Simulation summary

Q: What does MS-B86bl give for trigonal RuPd (P-3m1, trigonal)?
A: The unit cell volume (Z = 2) is 56.47 Å³.

Task: estimate the r2SCAN0 result for trigonal Ba2MgF6 (P-3m1, trigonal).
Answer: unit cell volume (Z = 1) 126.7 Å³

Task: estimate the SCAN result for zinc-blende InSb (F-43m).
Answer: unit cell volume 274.6 Å³ and number of formula units Z 4

Task: estimate the PET-OMat-S (machine-learned potential) result for tetragonal Lu2Au2In (P4/mbm, tetragonal).
Answer: cell volume V (Z = 2) 225.3 Å³

Task: estimate the r2SCAN meta-GGA result for orthorhombic TaIr2 (Cmcm, orthorhombic).
Answer: unit cell volume 184.5 Å³ and number of atoms in the cell 12

Q: What does GGA-PBE give for chalcopyrite CuInTe2?
A: The conventional cell volume (Z = 4) is 501.0 Å³ and the volume per atom is 31.31 Å³.

Task: estimate the DFT-LDA result for Ga2NSb (P3m1).
Answer: unit cell volume 73.85 Å³ and number of formula units Z 1

Task: estimate the DFT-LDA result for HfSiSe (P4/nmm).
Answer: cell volume 103.6 Å³ and number of atoms in the cell 6

Task: estimate the MACE-MPA-0 (machine-learned potential) result for tetragonal Ti8Ta4CoNi3 (I4/mmm, tetragonal).
Answer: volume of the unit cell (32 atoms) 495.4 Å³

Task: estimate the GGA-PBEsol result for tetragonal Mo2B (I4/mcm).
Answer: unit cell volume (Z = 4) 143.6 Å³ and volume per atom 11.96 Å³

Task: estimate the LDA+U result for TlMgZnBO3Br2 (R3).
Answer: unit-cell volume (hexagonal axes, Z = 3) 578.3 Å³

Q: What does r2SCAN meta-GGA give for Ba2MoWO8 (I-4)?
A: The volume of the unit cell is 403.3 Å³, the number of formula units Z is 2 and the volume per atom is 16.80 Å³.